DFT results

| crystal | symmetry | method | result |
|---|---|---|---|
| Y₆B | Pmma | r2SCAN | unit cell volume (Z = 8) 1635 Å³; volume per atom 29.20 Å³ |
| HgTi2C | R-3m | r2SCAN | unit cell volume (hexagonal axes) 177.3 Å³; number of formula units Z 3 |